DFT results

Ag1 Al6 Nb4 Si3 Zn2 (Pmm2)
functional: DFT (PBEsol)
unit-cell volume: 245.2 Å³
number of atoms in the cell: 16
volume per atom: 15.32 Å³

Co1 Mg1 O2 (P3m1)
functional: r2SCAN+U
unit-cell volume: 47.52 Å³
number of formula units Z: 1
volume per atom: 11.88 Å³

Ac1 Cs1 F4 (P4/mmm)
functional: SevenNet-l3i5 (machine-learned potential)
unit-cell volume (Z = 1): 129.1 Å³

Bi2 Cd1 S5 Sn1 (P3m1)
functional: r2SCAN meta-GGA
unit-cell volume: 226.3 Å³
number of formula units Z: 1

Ge2 Hf1 Sb2 Zr1 (P4mm)
functional: rSCAN
unit-cell volume (6 atoms): 125.1 Å³

Al8 As1 In3 Sb12 (P1)
functional: HSEsol
unit-cell volume (24 atoms): 725.8 Å³
volume per atom: 30.24 Å³

NbRhPtZn (F222)
functional: r2SCAN+D3(BJ)-ATM
unit-cell volume: 236.7 Å³
number of formula units Z: 4
volume per atom: 14.80 Å³

MgHfAg2 (Fm-3m)
functional: DFT-LDA
unit-cell volume: 280.8 Å³
number of atoms in the cell: 16

Ga4 Hf1 V2 (I4/mmm)
functional: DFT (PBEsol)
unit-cell volume (14 atoms): 208.0 Å³
volume per atom: 14.86 Å³

Cd4SSeTe2 (Pmmm)
functional: r2SCAN meta-GGA
unit-cell volume (8 atoms): 200.4 Å³

AcI3 (P63/m)
functional: r2SCAN+D4
unit-cell volume (Z = 2): 336.0 Å³
volume per atom: 42.00 Å³

Ag32 F40 In1 Li7 (P4̄)
functional: r2SCAN meta-GGA
unit-cell volume (Z = 1): 1032 Å³

Br3 Cl1 Cs2 Li2 (P4mm)
functional: revPBE+D3(BJ)
unit-cell volume: 261.2 Å³
number of formula units Z: 1

As1 B1 Hf2 O8 (C2)
functional: r2SCAN meta-GGA
unit-cell volume (24 atoms): 224.4 Å³

Ge3 Nb1 (P222₁)
functional: r2SCAN meta-GGA
unit-cell volume: 1438 Å³
number of formula units Z: 20

Au1 K5 P2 (R3̄m)
functional: HSE06 hybrid DFT
unit-cell volume (hexagonal axes): 731.7 Å³
number of formula units Z: 3
volume per atom: 30.49 Å³